Calculated properties

Compound & Symmetry & Method & Result \\
\hline
Zn4GaAl & Pmmm & SG4 & volume of the unit cell (6 atoms) 90.58 Å³ \\
Cd4Ti8N7 & P-3m1 & DFT-r2SCAN & volume of the unit cell 230.8 Å³; number of formula units Z 1 \\
Ga$_{2}$AsSb & Pmc2$_{1}$ & SevenNet-0+D3(BJ) (machine-learned potential) & volume of the unit cell 204.7 Å³; number of atoms in the cell 8 \\
Pd$_{2}$FeNa & P4/mmm & DFT-r2SCAN & volume of the unit cell 60.24 Å³; number of formula units Z 1 \\